At the r²SCAN+rVV10 level, Cs2PtTe4Se12 [P-4b2] shows a unit-cell volume (Z = 2) of 1203 Å³ and a volume per atom of 31.67 Å³.
At the r²SCAN level, B6C [R-3m] shows a unit-cell volume (hexagonal axes, 42 atoms) of 325.1 Å³ and a volume per atom of 7.740 Å³.
According to GGA-PBEsol, RbHgInF6 [P312] has a volume of the unit cell of 177.4 Å³ and a number of atoms in the cell of 9.
According to PET-OMat-S (machine-learned potential), LuTlSe2 [R-3m] has a volume of the unit cell (hexagonal axes, Z = 3) of 341.5 Å³ and a volume per atom of 28.46 Å³.
At the PBE+D3(BJ) level, VPtS2Se2 [P2/m] shows a volume of the unit cell (Z = 1) of 113.0 Å³.
According to r²SCAN, epsilon-Fe2N [P-31m] has a cell volume of 90.81 Å³ and a number of formula units Z of 3.
At the r²SCAN level, RuP3O9 [C2/c] shows a cell volume (Z = 4) of 647.9 Å³.
At the PBE+D3(BJ) level, tetragonal BiOI [P4/nmm] shows a unit cell volume of 146.0 Å³ and a number of formula units Z of 2.
At the SevenNet-0 (machine-learned potential) level, ZnCd2Al3Bi3Se3 [Cm] shows a unit cell volume (24 atoms) of 731.8 Å³.
According to PET-OMat-S (machine-learned potential), Ba2SrFe3O9 [P-3m1] has a unit cell volume (Z = 1) of 190.2 Å³.
According to DFT-LDA, Co2SnGe2 [P-3m1] has a cell volume V (Z = 1) of 73.18 Å³.
At the MACE-MPA-0 (machine-learned potential) level, CoNiCu [Imm2] shows a volume of the conventional unit cell (Z = 2) of 67.59 Å³.
At the r²SCAN level, Ti2TaCo3 [P4/mmm] shows a unit cell volume of 78.70 Å³, a number of formula units Z of 1 and a volume per atom of 13.12 Å³.
According to DFT-LDA, SrAl4 [I4/mmm] has a conventional cell volume of 211.8 Å³ and a number of formula units Z of 2.
According to r²SCAN, CaNb2O6 [P42/mnm] has a unit cell volume (18 atoms) of 227.4 Å³.
According to r²SCAN+rVV10, C16H8S4Se4 [P-1] has a unit cell volume (Z = 1) of 466.9 Å³.
At the r²SCAN level, SiS2 [I41/acd] shows a cell volume of 2282 Å³ and a number of atoms in the cell of 96.
According to PBE+D3(BJ), Al2B4N5P [P3m1] has a unit cell volume of 111.8 Å³ and a number of atoms in the cell of 12.
According to r²SCAN+rVV10, NaPb2LaSe4 [P2/m] has a volume of the conventional unit cell of 227.5 Å³ and a number of formula units Z of 1.
At the r²SCAN+rVV10 level, Ge5Sn [P-3m1] shows a unit cell volume (Z = 2) of 294.3 Å³ and a volume per atom of 24.53 Å³.
According to HSE12s, In3GaN2Sb2 [Cm] has a unit cell volume of 351.5 Å³ and a number of atoms in the cell of 16.
At the GGA-PBE level, Na2SeO3 [P63] shows a unit cell volume of 175.1 Å³ and a number of formula units Z of 2.
At the r²SCAN+rVV10 level, La6BiAs2P3 [C2/m] shows a unit cell volume of 710.6 Å³ and a number of atoms in the cell of 24.
According to r²SCAN, NbRu4Al3 [I4/mmm] has a volume of the conventional unit cell of 445.5 Å³, a number of formula units Z of 4 and a volume per atom of 13.92 Å³.